DFT results

- hexagonal Mn5Si3 (P63/mcm): DFT (r2SCAN) free-carrier plasma frequency 3.26 eV, rms electron group velocity at EF 3.87 ×10⁵ m/s, figure of merit ρ0λ 19.8 ×10⁻¹⁶ Ω m², min. plasma freq. 3.01 eV, maximum Drude plasma frequency 3.71 eV, ρλ along the most favorable axis 14.9 ×10⁻¹⁶ Ω m²
- Pt₃SrGe (P4/nmm, No. 129): DFT (r2SCAN) Fermi-level DOS projected onto Sr 4d orbitals (per eV per Sr atom) 0.13, Fermi-level DOS projected onto Pt 5d orbitals (per eV per Pt atom) 0.23, Fermi-level DOS projected onto Ge 4s orbitals (per eV per Ge atom) 0.022, Fermi-level DOS projected onto Ge 4p orbitals (per eV per Ge atom) 0.26
- TiTaRu2 (Fm-3m): DFT (r2SCAN) shear elastic modulus 94 GPa, Young's modulus of elasticity 250 GPa
- RuSi (Immm, No. 71): DFT (r2SCAN) plasma frequency 4.2 eV, root-mean-square Fermi velocity 0.49 ×10⁶ m/s, density of states at the Fermi level for both spins 0.36 per eV per atom, electron-phonon coupling parameter λep 0.30, electron–phonon transport coupling constant λtr 0.32, phonon energy ħω where cumulative λtr(ω) reaches λtr/2 22 meV